1. ordered Hf0.5Zr0.5Si2 in Amm2: DFT (r2SCAN) imaginary dielectric function ε2 (interband only) at 3 eV 20, imaginary dielectric function ε2 (interband only) at 5 eV 15
2. Mg2ZnS3 in Cc, Li on Zn's site: r2SCAN with HSE06 band edges (remark: further charges may be stable) N_unpaired (q = 0) 1, N_unpaired (q = -1) 0.00
3. magnesium beryllium hydride (MgBe2H6) in C2/c: DFT (r2SCAN) (remark: the crystal is unstable) H2 release energy 0.19 eV per molecule
4. Ba2LuAsO6 in Fm-3m: DFT-LDA (remark: doubtful) orientationally averaged effective hole mass (harmonic average) 1.629 m0
5. Mg3ZnN in Pm-3m: hybrid DFT (HSE06) calculated electronic band gap 0.00 eV
6. BaAs2Te2Se6 in P-1, neutral Se vacancy (V_{Se}) (next to 2 As), relative to the pure elements, supercell of 33 atoms: rev-vdW-DF2 (remark: doubtful: it includes the strain energy of another functional's geometry) defect formation energy 1.09 eV
7. VCl3 in P-1: r2SCAN+U+rVV10 K/G 1.66, vl 3.65 km s⁻¹, sound velocity vT (shear mode) 2.11 km s⁻¹, average acoustic velocity 2.34 km s⁻¹, Debye characteristic temperature 245 K, κL,min 0.54 W/m·K
8. Sc-Fe-Zn compound Sc8Fe2Zn in Imm2: DFT (r2SCAN) total magnetic moment per atom 0.00 Bohr magnetons per atom
9. CuAlTeS in Cc, substitutional N on the S site (N_{S}), at the chemical potential limit most favorable to the defect: r2SCAN with HSE06 band edges (remark: further charges may be stable) E_form at the VBM (q = 0) 2.59 eV, E_form at the VBM (q = -1) 2.94 eV
10. Ca2(Se2O5)(SeO3) in P-1: DFT (r2SCAN) band center of the strongest IR absorption 775 cm^-1, intensity of the strongest infrared line 731 km/mol, total IR intensity 7062 km/mol, highest polar longitudinal optical phonon frequency 928 cm^-1
11. Zn3Al in R-3m, on the lattice of Au3Al: DFT (r2SCAN) mean nearest-neighbour (NN) spacing 2.737 Å, average nearest-neighbor distance at the 12-coordinate Zn site 2.910 Å
12. potassium radium americium oxide (K3Ra2AmO6) in C2/m: DFT (r2SCAN) occupation n_2p per O atom 5.1, O 2p-band center vs. VBM (occupied states) -1.94 eV
13. ZrTeS4, substitutional Nb on the Te site (Nb_{Te}) in a sheet, 1/6 substitution: hybrid DFT (HSE06) (remark: doubtful) ionization potential 6.03 eV
14. Sc-Ir-Cu compound Sc2IrCu in Fm-3m: DFT (r2SCAN) incompressibility 136 GPa
15. GaGeV8S16 in P-4m2: DFT (r2SCAN) avg. Bader charge (Ga) 1.31 e, avg. Bader charge (Ge) 1.37 e, avg. Bader charge (V) 1.49 e, avg. Bader charge (S) -0.91 e
16. rubidium gallium arsenide (Rb3Ga2As2) in Immm: DFT-LDA shear modulus G 12 GPa, tensile modulus 30 GPa
17. strontium indium rhodium oxide (Sr3InRhO6) in R-3c: DFT (r2SCAN) pressure coefficient of the band gap dE_g/dP 35.7 meV/GPa, calculated dE_g/d ln V -4.30 eV, calculated direct-gap volume deformation potential aV -4.57 eV, bulk modulus (K) 120 GPa
18. zinc indium tin phosphide (ZnIn2SnP4) in I-42m: r2SCAN + spin-orbit coupling intrinsic S at T = 600 K (DOS scattering model) -865 μV/K, intrinsic S at T = 900 K (DOS scattering model) -564 μV/K
19. boron substitutional impurity on the silicon site at the interface between SiO2 and 4H-SiC(0001), 1.74×10¹⁴ cm⁻²: DFT (r2SCAN) (remark: an idealized interface; this method failed its lab check) dopant segregation energy, 4H-SiC bulk to interface -0.24 eV, dopant-induced potential step at the SiO2/SiC interface (positive when SiO2 bands rise relative to SiC) -0.14 eV
20. Pu-Pd-Hg compound PuPd6Hg in P4/mmm: DFT (r2SCAN) mean Bader basin volume V_Bader of Pu 17.0 Å3, mean Bader basin volume V_Bader of Pd 16.6 Å3, mean Bader basin volume V_Bader of Hg 18.1 Å3
21. film of NbIr(101) on Mg2GeO4(111): r2SCAN+rVV10 shortest interfacial contact distance 2.13 Å, interface dipole Δ -0.549 eV
22. hexagonal CdS(11-20) on top of trigonal GeO2(10-11): r2SCAN+rVV10 with HSE06 band edges barrier height for holes going from CdS to GeO2 2.40 eV, barrier height for electrons going from GeO2 to CdS -0.837 eV
23. SrS2O6 (strontium dithionate) in R3: r2SCAN+rVV10 shifted to the HSE06 gap ordinary refractive index at 589 nm 1.57, RI at 589 nm (along c) 1.55
24. calcium manganese fluoride (CaMn2F6) in P4_2/mnm: r2SCAN+U F_vib(50 K) 44 meV atom⁻¹, F_vib(100 K) 42 meV atom⁻¹, F_vib(200 K) 29 meV atom⁻¹, F_vib(298 K) 6 meV atom⁻¹, F_vib(600 K) -105 meV atom⁻¹, F_vib(1000 K) -310 meV atom⁻¹